Task: estimate the DFT (r2SCAN) result for the a-B₀.₇Al₀.₃O₁.₅/WS₂ monolayer heterojunction (remark: a learned potential made the glass; this method failed its lab check).
Answer: density ρ of the insulating film 1.957 g/cm³ and insulator's high-frequency relative permittivity ε∞ 2.138

Q: What does DFT (r2SCAN) give for the a-Si₀.₈Al₀.₂O₁.₉/GaN heterojunction (remark: a learned potential made the glass)?
A: The density ρ of the insulating film is 2.26 g/cm³ and the insulator's high-frequency relative permittivity ε∞ is 2.17.

Q: What does DFT (r2SCAN) give for the a-Nd₂O₃/InP heterojunction (remark: a learned potential made the glass; this method failed its lab check)?
A: The density ρ of the insulating film is 6.466 g/cm³ and the insulator's high-frequency relative permittivity ε∞ is 4.085.

Q: What does DFT (r2SCAN) give for amorphous Ga0.9Si0.1O1.55 on GaN (remark: a learned potential made the glass)?
A: The density ρ of the insulating film is 4.501 g/cm³ and the insulator's high-frequency relative permittivity ε∞ is 3.117.

Q: What does DFT (r2SCAN) give for the a-Ba₂Ga₂O₅/GaN heterojunction (remark: a learned potential made the glass)?
A: The density ρ of the insulating film is 5.023 g/cm³ and the insulator's high-frequency relative permittivity ε∞ is 3.243.

Q: What does DFT (r2SCAN) give for the a-Hf₀.₉Sr₀.₁O₁.₁₆N₀.₅/GaN heterojunction (remark: a learned potential made the glass)?
A: The density ρ of the insulating film is 8.810 g/cm³ and the insulator's high-frequency relative permittivity ε∞ is 4.774.